DFT results

r2SCAN run on Cu2PS3 in Imm2, orthorhombic finished: DOS at the Fermi level = 0.18 per eV per atom
r²SCAN+rVV10 run on KSn2P2 in R-3m, rhombohedral finished: DOS at the Fermi level = 0.29 per eV per atom
r2SCAN run on La2FeRu2 in Immm, orthorhombic finished: DOS at the Fermi level = 0.48 per eV per atom
r2SCAN run on Hf2Mo3Cr in R-3m, rhombohedral finished: DOS at the Fermi level = 0.58 per eV per atom
r2SCAN run on ScTiGa2 in P4/mmm finished: DOS at the Fermi level = 0.36 per eV per atom
r2SCAN run on La3NiGa3 in C2/m, monoclinic finished: DOS at the Fermi level = 0.77 per eV per atom
r2SCAN run on ZnGa4 in P4/mmm, tetragonal finished: DOS at the Fermi level = 0.39 per eV per atom
r²SCAN+rVV10 run on ordered Hg0.8Cd0.2Te in P3m1, trigonal finished: DOS at the Fermi level = 0.004 per eV per atom
r2SCAN run on ScCrRh4Al2 in P4/mmm, tetragonal finished: DOS at the Fermi level = 0.48 per eV per atom
r2SCAN run on Ca2Pd4GaAl3 in P-4m2 finished: DOS at the Fermi level = 0.43 per eV per atom
r²SCAN+rVV10 run on PdN2Se in Cmcm, orthorhombic finished: DOS at the Fermi level = 0.16 per eV per atom
r2SCAN run on TiCoPt6 in P4/mmm, tetragonal finished: DOS at the Fermi level = 0.72 per eV per atom
r2SCAN run on Ni3Pt4Ga2 in C2/m, monoclinic finished: DOS at the Fermi level = 0.72 per eV per atom
r2SCAN run on Sc2MgZrC in P4/mmm finished: DOS at the Fermi level = 0.63 per eV per atom
r2SCAN run on Ca3Pd8Bi in R3m finished: DOS at the Fermi level = 0.63 per eV per atom
r2SCAN run on LaRhIn4 in Pmma, orthorhombic finished: DOS at the Fermi level = 0.30 per eV per atom